First-principles data

hexagonal Dy5Si3C [P63/mcm] / DFT-r2SCAN / plasma frequency: 1.99 eV / rms Fermi velocity: 2.10 ×10⁵ m/s / resistivity times mean free path: 29.4 ×10⁻¹⁶ Ω m² / lowest plasma frequency: 1.19 eV / highest plasma frequency: 3.00 eV / resistivity times mean free path along best axis: 14.6 ×10⁻¹⁶ Ω m²